[r2SCAN+rVV10] C9H12N2O5 (space group P21): electron density of states mass = 9.5 m_e, effective density of conduction states at 300 K = 7.3e+20 per cm³, distance to the next conduction band = 0.00 eV, hole mass = 18 m_e, hole density of states mass = 23 m_e, effective density of valence states at 300 K = 2.7e+21 per cm³
[r2SCAN+rVV10] Rb3CeBi2Se6 (space group C2/m): electron density of states mass = 1.2 m_e, effective density of conduction states at 300 K = 3.5e+19 per cm³, distance to the next conduction band of its spin = 0.13 eV, distance to the conduction bottom of the other spin = 0.00 eV, hole density of states mass = 21 m_e, effective density of valence states at 300 K = 2.3e+21 per cm³
[r2SCAN+rVV10] C10H16AgF6N4P (space group C2/c): electron density of states mass = 3.6 m_e, effective density of conduction states at 300 K = 1.7e+20 per cm³, distance to the next conduction band = 1.35 eV, hole mass = 1.2 m_e, hole density of states mass = 3.7 m_e, effective density of valence states at 300 K = 1.8e+20 per cm³
[DFT (r2SCAN)] BaBi2Al4O12 (space group I4/m): electron density of states mass = 0.53 m_e, effective density of conduction states at 300 K = 9.8e+18 per cm³, distance to the next conduction band = 0.54 eV, hole mass = 2.6 m_e, hole density of states mass = 2.4 m_e, effective density of valence states at 300 K = 9.4e+19 per cm³
[DFT (r2SCAN)] RbBiF4 (space group Pmmn): electron density of states mass = 4.1 m_e, effective density of conduction states at 300 K = 2.1e+20 per cm³, distance to the next conduction band = 0.00 eV, hole mass = 3.5 m_e, hole density of states mass = 8.0 m_e, effective density of valence states at 300 K = 5.6e+20 per cm³
[DFT (r2SCAN)] CuSb3(PO4)6 (space group R3): electron density of states mass = 19 m_e, effective density of conduction states at 300 K = 2.1e+21 per cm³, distance to the next conduction band of its spin = 0.00 eV, distance to the conduction bottom of the other spin = 2.08 eV, hole mass = 20 m_e, hole density of states mass = 12 m_e
[DFT (r2SCAN)] Ag3(AsF6)F6 (space group P-1): electron density of states mass = 1.4 m_e, effective density of conduction states at 300 K = 4.2e+19 per cm³, distance to the next conduction band of its spin = 0.82 eV, distance to the conduction bottom of the other spin = 0.25 eV, hole mass = 4.6 m_e, hole density of states mass = 4.5 m_e
[r2SCAN+rVV10] Cs2K2CdAs2 (space group R-3m): electron density of states mass = 0.30 m_e, effective density of conduction states at 300 K = 4e+18 per cm³, distance to the next conduction band = 1.60 eV, hole mass = 1.6 m_e, hole density of states mass = 3.5 m_e, effective density of valence states at 300 K = 1.6e+20 per cm³
[DFT (r2SCAN)] SrCaCdO2Cl2 (space group Cm): electron density of states mass = 0.47 m_e, effective density of conduction states at 300 K = 8e+18 per cm³, distance to the next conduction band = 2.34 eV, hole mass = 3.6 m_e, hole density of states mass = 6.5 m_e, effective density of valence states at 300 K = 4.1e+20 per cm³
[r2SCAN+rVV10] Ag2BiCl5 (space group C2/c): electron density of states mass = 2.2 m_e, effective density of conduction states at 300 K = 8.4e+19 per cm³, distance to the next conduction band = 0.53 eV, hole mass = 1.9 m_e, hole density of states mass = 1.9 m_e, effective density of valence states at 300 K = 6.8e+19 per cm³
[DFT (r2SCAN)] HgGa2SeS3 (space group P1): electron density of states mass = 0.20 m_e, effective density of conduction states at 300 K = 2.3e+18 per cm³, distance to the next conduction band = 1.84 eV, hole mass = 0.95 m_e, hole density of states mass = 1.5 m_e, effective density of valence states at 300 K = 4.7e+19 per cm³
[DFT (r2SCAN)] CsCl-type CsAu: electron density of states mass = 0.63 m_e, effective density of conduction states at 300 K = 1.3e+19 per cm³, distance to the next conduction band = 2.93 eV, hole mass = 0.24 m_e, hole density of states mass = 0.22 m_e, effective density of valence states at 300 K = 2.6e+18 per cm³
[DFT (r2SCAN)] Eu3V2O8 (space group C2): electron density of states mass = 3.7 m_e, effective density of conduction states at 300 K = 1.8e+20 per cm³, distance to the next conduction band of its spin = 0.14 eV, distance to the conduction bottom of the other spin = 0.40 eV, hole density of states mass = 34 m_e, effective density of valence states at 300 K = 5e+21 per cm³
[DFT (r2SCAN)] LiBaNpF8 (space group I-4): electron density of states mass = 32 m_e, effective density of conduction states at 300 K = 4.5e+21 per cm³, distance to the next conduction band of its spin = 0.00 eV, distance to the conduction bottom of the other spin = 0.94 eV, hole density of states mass = 18 m_e, effective density of valence states at 300 K = 2e+21 per cm³
[DFT (r2SCAN)] RbSbTeO6 (space group P312): electron density of states mass = 0.55 m_e, effective density of conduction states at 300 K = 1e+19 per cm³, distance to the next conduction band = 2.69 eV, hole mass = 9.0 m_e, hole density of states mass = 14 m_e, effective density of valence states at 300 K = 1.3e+21 per cm³
[r2SCAN+U] In2UBr4Cl2 (space group C2/m): electron density of states mass = 9.4 m_e, effective density of conduction states at 300 K = 7.2e+20 per cm³, distance to the next conduction band of its spin = 0.01 eV, distance to the conduction bottom of the other spin = 0.93 eV, hole mass = 4.5 m_e, hole density of states mass = 2.9 m_e
[r2SCAN+rVV10] C14H10 (space group P21): electron density of states mass = 5.7 m_e, effective density of conduction states at 300 K = 3.4e+20 per cm³, distance to the next conduction band = 0.02 eV, hole mass = 2.6 m_e, hole density of states mass = 2.4 m_e, effective density of valence states at 300 K = 9.2e+19 per cm³
[r2SCAN+U] LiInWF6 (space group C2/c): electron density of states mass = 6.6 m_e, effective density of conduction states at 300 K = 4.2e+20 per cm³, distance to the next conduction band of its spin = 0.00 eV, distance to the conduction bottom of the other spin = 1.01 eV, hole mass = 7.3 m_e, hole density of states mass = 8.4 m_e
[DFT (r2SCAN)] K2BaS12O12 (space group P2/c): electron density of states mass = 9.1 m_e, effective density of conduction states at 300 K = 6.9e+20 per cm³, distance to the next conduction band = 0.02 eV, hole mass = 10 m_e, hole density of states mass = 10 m_e, effective density of valence states at 300 K = 8.1e+20 per cm³
[r2SCAN+rVV10] Zn2TeSe (space group P-4m2): electron density of states mass = 0.13 m_e, effective density of conduction states at 300 K = 1.2e+18 per cm³, distance to the next conduction band = 1.46 eV, hole mass = 0.48 m_e, hole density of states mass = 1.2 m_e, effective density of valence states at 300 K = 3.1e+19 per cm³
[DFT (r2SCAN)] SmBi2O4I (space group P4/mmm): electron density of states mass = 0.26 m_e, effective density of conduction states at 300 K = 3.3e+18 per cm³, distance to the next conduction band = 1.68 eV, hole mass = 0.81 m_e, hole density of states mass = 3.3 m_e, effective density of valence states at 300 K = 1.5e+20 per cm³
[r2SCAN+rVV10] PbIn2ThTe4 (space group P2/m): electron density of states mass = 2.3 m_e, effective density of conduction states at 300 K = 9e+19 per cm³, distance to the next conduction band = 0.18 eV, hole mass = 0.31 m_e, hole density of states mass = 0.47 m_e, effective density of valence states at 300 K = 8e+18 per cm³
[DFT (r2SCAN)] TlCuMnSe2 (space group I-4m2): electron density of states mass = 0.43 m_e, effective density of conduction states at 300 K = 7.1e+18 per cm³, distance to the next conduction band of its spin = 0.11 eV, hole mass = 1.0 m_e, hole density of states mass = 2.4 m_e, effective density of valence states at 300 K = 9.5e+19 per cm³
[r2SCAN+rVV10] C13H12ClN3O3 (space group Cc): electron density of states mass = 8.9 m_e, effective density of conduction states at 300 K = 6.6e+20 per cm³, distance to the next conduction band = 0.00 eV, hole mass = 3.9 m_e, hole density of states mass = 7.7 m_e, effective density of valence states at 300 K = 5.4e+20 per cm³
[r2SCAN+U] Ac4NiAl3O12 (space group I4/mmm): electron density of states mass = 8.8 m_e, effective density of conduction states at 300 K = 6.6e+20 per cm³, distance to the next conduction band of its spin = 1.84 eV, hole mass = 2.4 m_e, hole density of states mass = 3.7 m_e, effective density of valence states at 300 K = 1.8e+20 per cm³
[DFT (r2SCAN)] Na4(SeO4)2·3H2O (space group Fdd2): electron density of states mass = 0.58 m_e, effective density of conduction states at 300 K = 1.1e+19 per cm³, distance to the next conduction band = 0.25 eV, hole mass = 23 m_e, hole density of states mass = 22 m_e, effective density of valence states at 300 K = 2.6e+21 per cm³
[DFT (r2SCAN)] Li2O2 (space group C2/m): electron density of states mass = 2.0 m_e, effective density of conduction states at 300 K = 7.1e+19 per cm³, distance to the next conduction band = 4.17 eV, hole mass = 2.7 m_e, hole density of states mass = 4.2 m_e, effective density of valence states at 300 K = 2.1e+20 per cm³
[r2SCAN+U] Fe2Ge3O8 (space group C2/m): electron density of states mass = 0.35 m_e, effective density of conduction states at 300 K = 5.2e+18 per cm³, distance to the next conduction band of its spin = 1.37 eV, hole mass = 14 m_e, hole density of states mass = 20 m_e, effective density of valence states at 300 K = 2.2e+21 per cm³
[r2SCAN+rVV10] BNH2F2 (space group Cmc21): electron density of states mass = 0.61 m_e, effective density of conduction states at 300 K = 1.2e+19 per cm³, distance to the next conduction band = 2.58 eV, hole mass = 1.9 m_e, hole density of states mass = 3.9 m_e, effective density of valence states at 300 K = 1.9e+20 per cm³
[r2SCAN+rVV10] K2CdBiH (space group P21/m): electron density of states mass = 0.61 m_e, effective density of conduction states at 300 K = 1.2e+19 per cm³, distance to the next conduction band = 0.79 eV, hole mass = 0.41 m_e, hole density of states mass = 2.8 m_e, effective density of valence states at 300 K = 1.2e+20 per cm³
[r2SCAN+rVV10] C14H32Br6P2Se (space group P-1): electron density of states mass = 5.9 m_e, effective density of conduction states at 300 K = 3.6e+20 per cm³, distance to the next conduction band = 0.00 eV, hole mass = 27 m_e, hole density of states mass = 12 m_e, effective density of valence states at 300 K = 1e+21 per cm³
[r2SCAN+rVV10] kesterite AgCuZnSnSe4: electron density of states mass = 0.040 m_e, effective density of conduction states at 300 K = 2e+17 per cm³, distance to the next conduction band = 1.82 eV, hole mass = 0.63 m_e, hole density of states mass = 0.88 m_e, effective density of valence states at 300 K = 2.1e+19 per cm³